Computed values

r2SCAN with HSE06 band edges gives an O vacancy defect in orthorhombic Cd₂ZnO₃ (space group Imm2) (site 2b at 0 0.5 0.72, in the growth that favours it most) (remark: further charges may be stable) a formation energy with Fermi level in mid gap of -0.63 eV. r2SCAN meta-GGA predicts that rhombohedral MgIn₂N₂ (space group R3̄m) has a magnetic moment of 0.00 μB per atom.